KY₂CuS₄ (Cmcm), T/K = 600
functional: r²SCAN
cutoff frequency for 50% of the phonon heat transport in 100 nm grains: 57 cm^-1
cutoff frequency for 90% of the phonon heat transport in 100 nm grains: 142 cm^-1

BaSrMgSe3 (Pnma), at 300 K
functional: r2SCAN+rVV10
cutoff frequency for 50% of the phonon heat transport in 100 nm grains: 51 cm^-1
cutoff frequency for 90% of the phonon heat transport in 100 nm grains: 112 cm^-1